First-principles data

Calculations on Li2BeMo2Si3N8 (P63/mmc) with r²SCAN+rVV10 yield a net magnetisation per formula unit of 0.00 μB.

With r²SCAN+rVV10, we obtain for Ca5Nb4O15 (P-3m1) a net magnetisation per formula unit of 0.00 μB.

Calculations on CoPt3 (P4/nmm, no. 129) with r2SCAN (remark: another spin order may be lower) yield a net magnetisation per formula unit of 3.00 μB.

Calculations on La3Ni (Pnma, no. 62) with BEEF-vdW yield a net magnetisation per formula unit of 0.00 μB.

Calculations on La2RuGe2 (C2/m) with r2SCAN yield a net magnetisation per formula unit of 0.43 μB.

Calculations on Nd2TiNb2O10 (P2_1/c, no. 14) with r²SCAN+rVV10 (remark: 4f moments left out) yield a net magnetisation per formula unit of 0.00 μB.

Calculations on Cu3GaO6 (R-3m, no. 166) with r2SCAN yield a net magnetisation per formula unit of 0.00 μB.

Calculations on ε-NiIn (P6/mmm) with r2SCAN yield a net magnetisation per formula unit of 0.00 μB.

Calculations on NpNbO4 (C2/c, no. 15) with r2SCAN yield a net magnetisation per formula unit of 0.00 μB.

Calculations on SrCrAcO4 (I4mm, no. 107) with r²SCAN+U yield a net magnetisation per formula unit of 0.00 μB.

Calculations on PtB (R-3m) with PBE yield a net magnetisation per formula unit of 0.00 μB.

Calculations on Pd14PtAl (Amm2, no. 38) with r2SCAN yield a net magnetisation per formula unit of 4.08 μB.

Calculations on CsTbCdSe3 (Cmcm, no. 63) with r2SCAN (remark: 4f moments left out) yield a net magnetisation per formula unit of 0.00 μB.

With PBE, we obtain for Gd(NO3)(OH)2 (P2_1, no. 4) (remark: in its own antiferromagnetic order) a net magnetisation per formula unit of 0.00 μB.

With r²SCAN+rVV10, we obtain for YAgS2 (R-3m, no. 166) a net magnetisation per formula unit of 0.00 μB.

With r²SCAN+D4, we obtain for Hg4SF2 (Fmm2, no. 42) a net magnetisation per formula unit of 0.00 μB.

With r2SCAN, we obtain for NaTi2V3O8 (Cm, no. 8) (remark: another spin order may be lower) a net magnetisation per formula unit of 2.00 μB.

With r2SCAN, we obtain for NaCa2N (Cmcm, no. 63) a net magnetisation per formula unit of 0.18 μB.

With r2SCAN, we obtain for AgPbMgF5 (P2_1/c, no. 14) a net magnetisation per formula unit of 0.00 μB.

With r2SCAN, we obtain for BaLaV2O5 (P4/mmm) (remark: another spin order may be lower) a net magnetisation per formula unit of 4.41 μB.

With r2SCAN, we obtain for Ti6PtZnN2 (Fm-3m) a net magnetisation per formula unit of 0.98 μB.

With r²SCAN+rVV10, we obtain for CaLa2IrO6 (P2_1/m, no. 11) (remark: the magnetic order is undecided) a net magnetisation per formula unit of 0.00 μB.

With r²SCAN+rVV10, we obtain for edgarbaileyite (Hg6Si2O7) a net magnetisation per formula unit of 0.00 μB.

Calculations on CrBrI2 (Ama2, no. 40) with rev-vdW-DF2+U (remark: not the ground state) yield a net magnetisation per formula unit of 3.0 μB.

Calculations on Co2PtNiSi4 (Amm2) with r²SCAN+rVV10 (remark: another spin order may be lower) yield a net magnetisation per formula unit of 0.94 μB.

Calculations on CuCd2GaTe4 (I-42m, no. 121) with HSEsol yield a net magnetisation per formula unit of 0.00 μB.

Calculations on Fe5Sn (P2/m, no. 10) with r2SCAN (remark: another spin order may be lower) yield a net magnetisation per formula unit of 12.81 μB.

Calculations on Be2BAsSeS (P3m1) with r2SCAN yield a net magnetisation per formula unit of 0.00 μB.

Calculations on ReGaSi (P4/nmm, no. 129) with r2SCAN yield a net magnetisation per formula unit of 0.00 μB.

With PBE, we obtain for NiAg (P6_3/mmc, no. 194) (remark: doubtful) a net magnetisation per formula unit of 0.30 μB.

Calculations on TaVTe4 (P2/m, no. 10) with r²SCAN+rVV10 yield a net magnetisation per formula unit of 0.00 μB.

With PBEsol, we obtain for SrCuPb (P6_3/mmc, no. 194) a net magnetisation per formula unit of 0.00 μB.